Computed values

Ga2SbAsSe2 (P3m1), interstitial H
functional: r²SCAN+rVV10, against HSE06's band edges
defect's donor level, below the conduction-band bottom: 0.91 eV
defect's acceptor level, above the valence-band top: 0.24 eV
defect's deepest level, from the nearer band edge: 0.24 eV
formation energy of interstitial H⁺ at the valence-band top: 1.33 eV

Si2ON2 (Cmc21), Sn on Si's site
functional: r²SCAN, against HSE06's band edges
defect's donor level, below the conduction-band bottom: 6.20 eV
defect's acceptor level, above the valence-band top: 4.74 eV
defect's deepest level, from the nearer band edge: 1.87 eV

chalcopyrite BeSnP2, N interstitial defect (N_i)
functional: r²SCAN, against HSE06's band edges
defect's donor level, below the conduction-band bottom: 0.40 eV
defect's acceptor level, above the valence-band top: 1.24 eV
defect's deepest level, from the nearer band edge: 0.40 eV

orthorhombic ordered PbZr0.4Ti0.6O3 (Pmm2), C interstitial defect (C_i)
functional: r²SCAN, against HSE06's band edges
defect's donor level, below the conduction-band bottom: 1.01 eV
defect's acceptor level, above the valence-band top: 2.34 eV
defect's deepest level, from the nearer band edge: 1.01 eV